Calculated properties

With TM, we obtain for hexagonal GaTi6Si [P-6m2] a conventional cell volume of 125.4 Å³ and a number of atoms in the cell of 8.
Calculations on tetragonal lead monosulfide [P4/nmm] with r²SCAN+rVV10 yield a unit cell volume of 103.5 Å³, a number of formula units Z of 2 and a volume per atom of 25.86 Å³.
With SevenNet-0 (machine-learned potential), we obtain for orthorhombic WTaSi4 [Cmmm] a volume of the conventional unit cell (Z = 2) of 172.6 Å³ and a volume per atom of 14.39 Å³.
Calculations on monoclinic Fe2CuNaS4 [Cm] with DFT-r2SCAN yield a conventional cell volume of 352.5 Å³, a number of atoms in the cell of 16 and a volume per atom of 22.03 Å³.
With r²SCAN+rVV10, we obtain for Ga8P4As3Sb [P3m1] a unit cell volume of 351.1 Å³ and a number of atoms in the cell of 16.
Calculations on orthorhombic IrZr [Cmcm] with DFT-r2SCAN yield a cell volume (16 atoms) of 292.8 Å³.
Calculations on FePd2Pt [Pmmm] with DFT-PBEsol yield a conventional cell volume (4 atoms) of 56.35 Å³.
With DFT-r2SCAN, we obtain for orthorhombic InCo2Ti2 [Immm] a cell volume (10 atoms) of 150.6 Å³ and a volume per atom of 15.06 Å³.
With DFT-PBE, we obtain for hexagonal CrHfN2 [P-6m2] a conventional cell volume of 41.26 Å³, a number of formula units Z of 1 and a volume per atom of 10.32 Å³.
With DFT-r2SCAN, we obtain for tetragonal V5B2Si [I4/mcm] a volume of the conventional unit cell of 355.0 Å³, a number of atoms in the cell of 32 and a volume per atom of 11.09 Å³.
Calculations on orthorhombic TlK2Cl3 [Immm] with DFT-HSE06 yield a volume of the unit cell (12 atoms) of 394.0 Å³.
Calculations on monoclinic V2NiTe4 [C2/m] with DFT-PBEsol yield a cell volume of 282.8 Å³ and a number of formula units Z of 2.
Calculations on tetragonal CuRu4Mo [I422] with DFT-r2SCAN yield a unit cell volume of 170.6 Å³, a number of formula units Z of 2 and a volume per atom of 14.21 Å³.
With mBEEF, we obtain for cubic RuV2Ti [F-43m] a volume of the conventional unit cell (16 atoms) of 219.5 Å³ and a volume per atom of 13.72 Å³.
With MACE-MPA-0 (machine-learned potential), we obtain for trigonal Sn2Co2Ni [P3m1] a cell volume of 77.96 Å³, a number of formula units Z of 1 and a volume per atom of 15.59 Å³.
Calculations on hexagonal zirconium(III) nitride [P63/mmc] with RPBE yield a conventional cell volume (4 atoms) of 51.36 Å³.
With r²SCAN+rVV10, we obtain for Na3Dy5Cl18 [P3] a unit cell volume of 577.2 Å³ and a number of formula units Z of 1.
With DFT-r2SCAN, we obtain for In5PAs2Sb2 [R3m] a volume of the conventional unit cell (hexagonal axes) of 916.5 Å³ and a number of formula units Z of 3.
With BEEF-vdW, we obtain for tetragonal PdTi5 [P4/mmm] a unit cell volume (Z = 1) of 100.9 Å³.
With SevenNet-0+D3(BJ) (machine-learned potential), we obtain for hexagonal AlGaIn2Se6 [P-6m2] a cell volume of 244.7 Å³, a number of formula units Z of 1 and a volume per atom of 24.47 Å³.
Calculations on NbW2 [Fd-3m] with PET-OMAD-S (machine-learned potential) yield a volume of the unit cell (24 atoms) of 410.5 Å³.
With DFT-r2SCAN, we obtain for orthorhombic NiZr2As [Pmmn] a cell volume of 141.0 Å³ and a number of formula units Z of 2.
Calculations on TiNb2Ru4Al [R-3m] with DFT-PBEsol yield a cell volume (hexagonal axes) of 349.8 Å³, a number of atoms in the cell of 24 and a volume per atom of 14.58 Å³.
Calculations on tetragonal Sc3Ge [P42/n] with r²SCAN+rVV10 yield a conventional cell volume (32 atoms) of 695.4 Å³.
With rVV10, we obtain for NbSnTe2SSe [Pm] a unit cell volume of 171.4 Å³, a number of formula units Z of 1 and a volume per atom of 28.56 Å³.
Calculations on tetragonal MgCu2GeTe4 [I-42m] with r²SCAN+rVV10 yield a unit cell volume of 448.3 Å³ and a number of atoms in the cell of 16.
Calculations on hexagonal AlMo3C2 [P63/mmc] with DFT-r2SCAN yield a conventional cell volume of 149.0 Å³ and a number of formula units Z of 2.
With r²SCAN+rVV10, we obtain for rhombohedral Hf5NiBa6O18 [R-3m] a cell volume V (hexagonal axes, Z = 3) of 1310 Å³.
With DFT-PBEsol, we obtain for tetragonal BiNbSc [I4/mmm] a volume of the unit cell of 259.1 Å³ and a number of atoms in the cell of 12.
With HISS, we obtain for monoclinic WNiB2 [Pm] a unit-cell volume (4 atoms) of 36.46 Å³ and a volume per atom of 9.116 Å³.
With AM05, we obtain for Li2BiNbO6 [Amm2] a unit-cell volume (20 atoms) of 308.2 Å³ and a volume per atom of 15.41 Å³.
With PBEsol+D3, we obtain for trigonal Ga3InSb2As2 [P3m1] a volume of the conventional unit cell of 212.8 Å³ and a number of formula units Z of 1.